{"compound": "CrF6Rb", "space_group": "R-3, #148", "method": "HSE06", "net magnetic moment [μB/formula unit]": 1.00}
{"compound": "Ti2CoCu", "space_group": "P4/mmm", "method": "r2SCAN", "total magnetic moment [μB per formula unit]": 0.09}
{"compound": "VSnTe4", "space_group": "P2/m", "method": "rVV10", "remark": "not the ground state", "magnetic moment [μB per formula unit]": 0.95}
{"compound": "Pb3FeTa2O9", "space_group": "Cm", "method": "PBE+U", "remark": "another spin order may be lower", "magnetic moment [μB per formula unit]": 4.00}
{"compound": "B2F5O2Sb", "space_group": "P-1, #2", "method": "r²SCAN+rVV10", "total magnetic moment [μB per formula unit]": 0.00}
{"compound": "ClLa3O4", "space_group": "P4/mmm, #123", "method": "r2SCAN", "total magnetic moment [μB per formula unit]": 0.00}
{"compound": "Al2B2BaO7", "space_group": "R32, #155", "method": "r2SCAN", "magnetic moment [μB/formula unit]": 0.00}
{"compound": "Ga2PdSr", "space_group": "Cmcm, #63", "method": "r2SCAN", "net moment [μB/formula unit]": 0.00}
{"compound": "S5SeTa2", "space_group": "P21/m, #11", "method": "vdW-DF3-opt2", "total magnetic moment per formula unit [Bohr magnetons]": 0.00}
{"compound": "FeNb2P", "space_group": "P21/m, #11", "method": "r2SCAN", "total spin moment per formula unit [μB]": 0.00}
{"compound": "Co3Mg2O8", "space_group": "C2/m, #12", "method": "r2SCAN", "remark": "the magnetic order is undecided", "net magnetic moment [μB per formula unit]": 3.00}
{"compound": "Ca3Mg", "space_group": "Cmcm, #63", "method": "r2SCAN", "magnetic moment [μB/formula unit]": 0.00}
{"compound": "Ge3MoSe6", "space_group": "P3m1, #156", "method": "r²SCAN+rVV10", "magnetic moment [μB per formula unit]": 0.00}
{"compound": "GdCo2Ge2", "space_group": "I4/mmm", "method": "TM", "total magnetic moment [μB per formula unit]": 0.00}
{"compound": "Fe2Ge3Mn", "space_group": "Cmmm, #65", "method": "HSE06", "remark": "other calculations of this phase find no net moment", "magnetic moment per formula unit [μB]": 8.50}
{"compound": "F4LaLi", "space_group": "I-4, #82", "method": "r2SCAN", "net moment [μB/formula unit]": 0.00}
{"compound": "Hf3N4", "space_group": "Fd-3m", "method": "r2SCAN", "total magnetic moment per formula unit [μB]": 0.00}
{"compound": "AgCdCuS4Si", "space_group": "I-4, #82", "method": "HSE06+D3", "magnetic moment [μB/formula unit]": 0.00}
{"compound": "TaSbO4", "space_group": "C2/c", "method": "r²SCAN+rVV10", "net magnetic moment [μB per formula unit]": 0.00}
{"compound": "ClCrO", "space_group": "Pmmn, #59", "method": "r²SCAN+rVV10", "remark": "the magnetic order is undecided", "total magnetic moment per formula unit [Bohr magnetons]": 3.0}
{"compound": "NpPd2Si2", "space_group": "I4/mmm, #139", "method": "HSE06", "net magnetic moment [μB per formula unit]": 0.00}
{"compound": "Eu4Ge4MgZn3", "space_group": "Imm2, #44", "method": "PBEsol", "remark": "another spin order may be lower", "total magnetic moment per formula unit [μB]": 27.89}
{"compound": "P2Se6Th", "space_group": "P42/m, #84", "method": "r²SCAN+rVV10", "magnetic moment [μB/formula unit]": 0.00}
{"compound": "Fe2O6SrTi", "space_group": "R3, #146", "method": "PBE+U", "total spin moment per formula unit [μB]": 0.00}